Computed values

HfRhPtIn (F-43m)
functional: DFT-r2SCAN
minimum Hf–Pt interatomic distance: 2.82 Å
minimum Hf–Rh interatomic distance: 2.82 Å
minimum Rh–In interatomic distance: 2.82 Å

Y2ScRh3(100) slab (Cmmm, #65), film 9.4 angstroms in thickness
functional: DFT-PBEsol
E_vac − E_F: 3.8 eV